CuZnGaS3 (101) surface in C222 by r2SCAN → valence band maximum below the vacuum level 5.56 eV
ordered Sc0.5Al0.5N, film with its surfaces parallel to the (001) planes, about 8 Å thick ({100} on the underlying cubic axes) by HSE06 → EA 1.65 eV
Ti2Pt2In in P4/mbm by OFR2 → heat of formation -0.82 eV atom⁻¹
FrTiCl3 in C2/m by r2SCAN+U+rVV10 → m_e* 15.00 m₀